Simulation summary

We ran DFT (r2SCAN) on MgS2O7 (space group P-1) and found that its calculated minimum direct band gap is 6.62 eV. When CuC6O4N8H4 (space group P-1) is calculated with hybrid DFT (HSE06), the calculated minimum direct band gap is 3.94 eV. When C9H14AgN3O5 (space group P-1) is calculated with hybrid DFT (HSE06), the calculated minimum direct band gap is 2.34 eV and the calculated band gap with SOC is 2.33 eV. When SrSiTeO6 (space group P312) is calculated with hybrid DFT (HSE06), the calculated minimum direct band gap is 5.60 eV, the calculated band gap with SOC is 5.42 eV and the calculated spin-orbit-corrected direct band-gap energy is 5.60 eV. Experiment gives IrAs2 (P21/c) an optical gap of 1.0 eV (arsenopyrite type, powder, 298 K, approximate value, diffuse reflectance). When iridarsenite (IrAs2) (space group P21/c) is calculated with hybrid DFT (HSE06), the calculated minimum direct band gap is 1.58 eV, the calculated band gap with SOC is 1.30 eV and the calculated spin-orbit-corrected direct band-gap energy is 1.56 eV. When MgS (space group Pmmn) is calculated with DFT (r2SCAN), the calculated minimum direct band gap is 4.02 eV. We ran r²SCAN+rVV10 on Nb2SeS2 (space group P6322) and found that its calculated minimum direct band gap is 0.50 eV. We ran r²SCAN+U+rVV10 on RbMnBr3 (space group P63cm) and found that its calculated minimum direct band gap is 4.10 eV. When RaBe3O4 (space group P-62c) is calculated with hybrid DFT (HSE06), the calculated minimum direct band gap is 5.59 eV, the calculated band gap with SOC is 5.08 eV and the calculated spin-orbit-corrected direct band-gap energy is 5.45 eV. When K3CdB5O10 (space group P21/c) (geometry optimized with r2SCAN) is calculated with PBE0 (remark: it relaxed far from the starting structure), the calculated minimum direct band gap is 6.49 eV. When RbCuCl3 (space group C2/c) is calculated with r²SCAN+U+rVV10, the calculated minimum direct band gap is 1.28 eV. We ran hybrid DFT (HSE06) on TaMnFeSi (space group F-43m) and found that its calculated minimum direct band gap is 1.74 eV, its calculated band gap with SOC is 1.20 eV and its calculated spin-orbit-corrected direct band-gap energy is 1.57 eV.